PBEsol predicts that ZnCdGa₄O₈ [C2/m] (+1.2% shear strain between [001] and [010]) has a lowest optical-branch frequency at the BZ center (negative for an imaginary mode) of 73.36 cm^-1.
r2SCAN+rVV10 gives C₆H₄CaN₂O₅ [P2₁/c] a valence-band separation E_v1 − E_v2 of 0.00 eV.
r2SCAN+D4 predicts that WO₂(SeO₃) [P2₁/c] has a formation enthalpy of -1.62 eV per atom.
r2SCAN+rVV10 predicts that C12H10N2PtS2 [C2/c] has a bulk modulus B of 12 GPa.
r2SCAN+rVV10 with HSE06 band edges gives F on Te's site in Cu2MgSnTe4 [I-42m] (remark: further charges may be stable) a zero-phonon line energy E_ZPL for capture of an electron by the defect with charge +1 of 0.52 eV, a lattice relaxation energy for electron capture by the +1 charge state of 0.45 eV, an avg. phonon energy (e⁻ capture at q = +1) of 16 meV, a lower limit of the Huang-Rhys parameter for electron capture at q = +1 of 29.2 and a configuration-coordinate crossing-point barrier for electron capture by the +1 charge state of 0.00 eV.
r2SCAN predicts that WAgGa [P4/nmm] has a ρλ along the c-axis of 35.98 10⁻¹⁶ Ω m².
r2SCAN gives Sc4Ru2RhSn [R-3m] a real dielectric function ε_1(633 nm) of -1.0 and an absorptive part ε_2 of the complex permittivity for 633 nm light of 12.
r2SCAN gives Y₂CoGa [P2₁/m] a magnetic moment of 0.00 Bohr magnetons per atom.
r2SCAN+rVV10 gives Sr₂B₂O₅(101) on a BaSb₂O₆(10-11) substrate an ideal work of separation (W_sep) of 1.21 J/m^2, a shortest interatomic distance across the interface of 2.03 Å and an interface dipole of -2.95 eV.
HSE06 gives CaIr₂As₂ [I4/mmm] a lowest optical-branch frequency at the BZ center (negative for an imaginary mode) of 101.8 cm^-1.
r2SCAN gives WNi₉Sb₂ [P4/mmm] a magnetic moment of 0.15 Bohr magnetons per atom.
r2SCAN+rVV10, from the Fermi surface gives TaAu₂ [P6/mmm] a ⟨ω_p⟩ of 5.04 eV.